Calculated properties

the bands' velocities (r2SCAN, with PBEsol's spin-orbit correction) run on CsGe2Si2Te4Ti4 [Cmm2], spin-orbit: if heavy finished: plasma frequency (r2SCAN, with any SOC correction) = 2.60 eV
the bands' velocities (r2SCAN, with PBEsol's spin-orbit correction) run on HfNi2B2 [I4/mmm] finished: plasma frequency (r2SCAN, with any SOC correction) = 4.83 eV
the bands' velocities (r2SCAN, with PBEsol's spin-orbit correction) run on Re2N [P63/mmc] finished: plasma frequency (r2SCAN, with any SOC correction) = 5.23 eV
the bands' velocities (r2SCAN, with PBEsol's spin-orbit correction) run on FeB-type HfB [Pnma] finished: plasma frequency (r2SCAN, with any SOC correction) = 4.81 eV
the bands' velocities (r2SCAN, with PBEsol's spin-orbit correction) run on Hf2N3Sc [Immm], spin-orbit: if heavy finished: plasma frequency (r2SCAN, with any SOC correction) = 7.36 eV
the bands' velocities (r2SCAN, with PBEsol's spin-orbit correction) run on ZrPt8 [I4/mmm] finished: plasma frequency (r2SCAN, with any SOC correction) = 4.65 eV
the bands' velocities (r2SCAN, with PBEsol's spin-orbit correction) run on Ta2W5 [I4/mmm], spin-orbit: if heavy finished: plasma frequency (r2SCAN, with any SOC correction) = 6.19 eV